Simulation summary

Task: estimate the r2SCAN meta-GGA result for amorphous Fe0.74Sn0.26 (remark: a learned potential made the glass; some cells are partly ordered).
Answer: cv (harmonic, 100 K) 0.220 J/(g K), cv (harmonic, 150 K) 0.275 J/(g K), cv (harmonic, 200 K) 0.302 J/(g K), cv (harmonic, 250 K) 0.316 J/(g K), cv (harmonic, 300 K) 0.324 J/(g K) and cv (harmonic, 400 K) 0.333 J/(g K)

Task: estimate the r2SCAN meta-GGA result for amorphous Zr0.62Nb0.22Si0.06P0.1 (remark: a learned potential made the glass).
Answer: cv (harmonic, 500 K) 0.298 J/(g K) and cv (harmonic, 600 K) 0.300 J/(g K)

Q: What does r²SCAN+rVV10 give for amorphous Ge0.32Te0.3S0.38 (remark: a learned potential made the glass)?
A: The cv (harmonic, 500 K) is 0.328 J/(g K) and the cv (harmonic, 600 K) is 0.331 J/(g K).

Q: What does r²SCAN+rVV10 give for amorphous Ti0.5La0.26Si0.24O1.87 (remark: a learned potential made the glass)?
A: The cv (harmonic, 500 K) is 0.643 J/(g K) and the cv (harmonic, 600 K) is 0.669 J/(g K).